Q: What does DFT (PBEsol) give for tetragonal TiMoCu2 in P4mm, No. 99?
A: The volume is 13.6 Å³ per atom.

Task: estimate the DFT (PBEsol) result for Al2BP3 in P3m1 (-2.4% biaxial strain in the (0001) plane).
Answer: strain energy per atom 12.85 meV atom⁻¹ and average of the two in-plane principal stresses (tension taken as positive) -5.086 GPa

Q: What does PET-OMat-S (machine-learned potential) give for trigonal Ti2VCN2 in P3m1, No. 156?
A: The Voigt–Reuss–Hill shear modulus is 156.1 GPa, the Hill Young's modulus EH is 391.6 GPa, the C11 is 473.8 GPa, the C12 is 157.7 GPa, the C13 is 172.3 GPa and the C33 is 440.0 GPa.

Task: estimate the DFT (r2SCAN) result for orthorhombic ZrCuSn in Pnma, No. 62.
Answer: modulus of elasticity in shear 57 GPa and Young's modulus of elasticity 147 GPa